First-principles data

## La2ScNi3Ge4 (P-4m2)
DFT (r2SCAN) results
imaginary part of the interband dielectric function at 3 eV: 12
imaginary part of the interband dielectric function at 5 eV: 9.6

## MgPd4P2 (Cmmm)
DFT (r2SCAN) results
imaginary part of the interband dielectric function at 0.5 eV: 39
imaginary part of the interband dielectric function at 0.75 eV: 37
imaginary part of the interband dielectric function at 1 eV: 42
imaginary part of the interband dielectric function at 1.25 eV: 37
imaginary part of the interband dielectric function at 1.5 eV: 24
imaginary part of the interband dielectric function at 2 eV: 13

## La2LuSi2 (P4/mbm)
DFT (r2SCAN) results
imaginary part of the interband dielectric function at 3 eV: 13
imaginary part of the interband dielectric function at 5 eV: 8.4

## Zr2Ni2Zn3 (C2/m)
DFT (r2SCAN) results
imaginary part of the interband dielectric function at 0.5 eV: 78
imaginary part of the interband dielectric function at 0.75 eV: 57
imaginary part of the interband dielectric function at 1 eV: 44
imaginary part of the interband dielectric function at 1.25 eV: 37
imaginary part of the interband dielectric function at 1.5 eV: 31
imaginary part of the interband dielectric function at 2 eV: 19

## Ce5Fe2B6 (R-3m)
DFT (r2SCAN) results
imaginary part of the interband dielectric function at 0.5 eV: 57
imaginary part of the interband dielectric function at 0.75 eV: 52
imaginary part of the interband dielectric function at 1 eV: 40
imaginary part of the interband dielectric function at 1.25 eV: 29
imaginary part of the interband dielectric function at 1.5 eV: 27
imaginary part of the interband dielectric function at 2 eV: 22

## Sb8S3 (R-3m)
r2SCAN+rVV10 results
imaginary part of the interband dielectric function at 0.5 eV: 36
imaginary part of the interband dielectric function at 0.75 eV: 23
imaginary part of the interband dielectric function at 1 eV: 18
imaginary part of the interband dielectric function at 1.25 eV: 16
imaginary part of the interband dielectric function at 1.5 eV: 19
imaginary part of the interband dielectric function at 2 eV: 32

## Sr2PdCu3Ge4 (P-4m2)
DFT (r2SCAN) results
imaginary part of the interband dielectric function at 0.5 eV: 61
imaginary part of the interband dielectric function at 0.75 eV: 43
imaginary part of the interband dielectric function at 1 eV: 29
imaginary part of the interband dielectric function at 1.25 eV: 27
imaginary part of the interband dielectric function at 1.5 eV: 18
imaginary part of the interband dielectric function at 2 eV: 9.0

## Ba2Zn3AlGe4 (P-4m2)
DFT (r2SCAN) results
imaginary part of the interband dielectric function at 0.5 eV: 19
imaginary part of the interband dielectric function at 0.75 eV: 15
imaginary part of the interband dielectric function at 1 eV: 14
imaginary part of the interband dielectric function at 1.25 eV: 14
imaginary part of the interband dielectric function at 1.5 eV: 15
imaginary part of the interband dielectric function at 2 eV: 21